First-principles data

Task: estimate the r2SCAN result for pentlandite nonacobalt octasulfide.
Answer: wavelength (dip in reflectance) 690 nm and reflectance (dip in reflectance) 54 %